Computed values

Zr2Ta4C5 [C2/m] was studied in r2SCAN, where its cell volume equals 278.5 Å³ and its number of formula units Z equals 2.
Nb5B6 [Cmmm] was studied in r2SCAN, where its volume of the conventional unit cell (22 atoms) equals 237.8 Å³.
Ga2SeSi [No. 122] was studied in r2SCAN, where its unit cell volume equals 370.1 Å³ and its number of formula units Z equals 4.
AsCd2ClI2Mg [No. 6] was studied in LDA, where its cell volume (7 atoms) equals 222.6 Å³.
CO2Zr2 [No. 164] was studied in r²SCAN+rVV10, where its cell volume V equals 59.65 Å³ and its number of atoms in the cell equals 5.
Within r2SCAN, magnesium ditantalate [No. 38] is found to have a unit cell volume of 306.5 Å³ and a number of atoms in the cell of 18.
Within PBEsol, O8Si2TaY [No. 119] is found to have a unit cell volume (24 atoms) of 264.0 Å³.
Cu6ZnSn [I41/amd] was studied in r2SCAN, where its unit cell volume equals 414.7 Å³, its number of formula units Z equals 4 and its volume per atom equals 12.96 Å³.
Within mBEEF, CPbSi4 [No. 44] is found to have a cell volume (Z = 2) of 228.2 Å³.
CIn2N2O2 [No. 194] was studied in r2SCAN, where its conventional cell volume equals 175.5 Å³, its number of formula units Z equals 2 and its volume per atom equals 12.54 Å³.
Within PBE, InSn [No. 123] is found to have a volume of the unit cell (2 atoms) of 55.56 Å³.
Mg6S24Sc7Ti5 [No. 164] was studied in r2SCAN, where its unit cell volume equals 874.9 Å³ and its number of formula units Z equals 1.